DFT results

PBE0 predicts that the W(Hf)-La(Hf) associate in ZrHfO4 [Pc, monoclinic] (long-range-ordered alloy) (remark: some electrons of La_Hf–W_Hf(-4) may be the host's own; some electrons of W_Hf(-3) may be the host's own) has an association energy (La(Hf)′ + W(Hf)′′′ -> (La(Hf)-W(Hf))′′′′, energy cost of separating the pair) of 0.00 eV.

hybrid DFT (HSE06) gives the P(Si)-Ga(Si) associate in low quartz (SiO2) an association energy (Fermi level at the valence band maximum, energy cost of separating the pair) of 0.37 eV, an association energy (Fermi level in the middle of the gap, energy cost of separating the pair) of 1.43 eV and an association energy (neutral pair from neutral constituents, energy cost of separating the pair) of 6.44 eV.